First-principles data

Ni₂IrPt [#166] | r²SCAN | energy above hull 40 meV/atom | cohesive energy 5.57 eV/atom | states at Fermi level 0.77 per eV per atom | unenhanced Sommerfeld coefficient 7.28 mJ/(mol K²) | density 16.12 g/cm³ | formation energy with spin-orbit coupling -0.042 eV/atom
CaLa₃Te₄ [#65] | r2SCAN+rVV10 | energy above hull 25 meV/atom | cohesive energy 4.95 eV/atom | states at Fermi level 0.54 per eV per atom | unenhanced Sommerfeld coefficient 10.24 mJ/(mol K²) | density 6.04 g/cm³ | formation energy with spin-orbit coupling -1.831 eV/atom
Pd₄PtCu₅ [#123] | r²SCAN | energy above hull 10 meV/atom | cohesive energy 4.28 eV/atom | states at Fermi level 0.68 per eV per atom | unenhanced Sommerfeld coefficient 16.0 mJ/(mol K²) | density 11.76 g/cm³ | formation energy with spin-orbit coupling -0.123 eV/atom
Y6GeTe2S3 [C2/m] | r²SCAN | energy above hull 48 meV/atom | cohesive energy 5.35 eV/atom | states at Fermi level 0.36 per eV per atom | unenhanced Sommerfeld coefficient 10.2 mJ/(mol K²) | density 5.39 g/cm³ | formation energy with spin-orbit coupling -1.845 eV/atom